Calculated properties

Compound & Symmetry & Theory & Cohesive energy [eV per atom] \\
\hline
Cs2CuNbSe4 & Fddd & r2SCAN & 3.90 \\
LaAgSb2 & P4/nmm & r²SCAN+rVV10 & 4.11 \\